HSE06 hybrid DFT predicts that Co9AgCu2 (P-1) (P-1 order with 50% unlike pairs) (remark: doubtful: it includes the strain energy of another functional's geometry) has an energy relative to the C2/m order of 2.486 meV/atom.